Within r2SCAN+rVV10, melt-quenched amorphous Zr16.8Al11.1Hf3.9Y3.9O64.2 (remark: a learned potential made the glass; this method failed its lab check; its conductivities tend to be low) is found to have a κ_AF(100 K) of 0.441 W/mK, a κ_AF(150 K) of 0.641 W/mK, a κ_AF(200 K) of 0.790 W/mK, a κ_AF(250 K) of 0.898 W/mK, a κ_AF(400 K) of 1.07 W/mK and a κ_AF(500 K) of 1.13 W/mK.
Within r2SCAN+rVV10, TiSi2(021) (Cmcm) on La2Zr2O7(110) is found to have a shortest distance across the interface of 1.68 Å and an interfacial dipole of 2.15 eV.
a (0001)-oriented Rh2Pd surface in P-3m1 (13.2 Å film) was studied in HISS+SOC, where its DOS within ~0.2 eV of E_F equals 0.787 states/eV per atom.
Within r2SCAN, N on As's site next to a vacancy of Ga in zinc-blende GaAs in F-43m (remark: v_Ga can rearrange into a lower defect) is found to have a binding energy for N_As⁰ + V_Ga⁻¹ → (N_As-V_Ga)⁻¹ (> 0 is attractive) of 0.37 eV, a binding energy for N_As⁰ + V_Ga⁻² → (N_As-V_Ga)⁻² (> 0 is attractive) of 0.45 eV and a binding energy for N_As⁰ + V_Ga⁻³ → (N_As-V_Ga)⁻³ (> 0 is attractive) of 0.48 eV.
a (100)-oriented MnNi6Ge surface in P4/mmm (terminated by half a layer of NiGe over 2 Ni) was studied in r2SCAN, where its Ni magnetic moment (topmost sites, within atomic spheres) equals 0.71 μ_B and its Mn magnetic moment (topmost sites, within atomic spheres) equals 3.55 μ_B.
Within r2SCAN-L, ordered Hf0.5Zr0.5Mn2 in F-43m (remark: doubtful) is found to have a formation energy per atom of -0.24 eV atom⁻¹.
Sr2Cu(PO4)2 in C2/m was studied in r2SCAN, where its theoretical density equals 3.85 g/cm³, its E_hull (compound itself excluded from the hull) equals -9 meV atom⁻¹ and its cohesive energy E_c equals 5.53 eV atom⁻¹.
CuPt-ordered Ga0.5Al0.5As was studied in r2SCAN, where its m_e* equals 0.10 mₑ.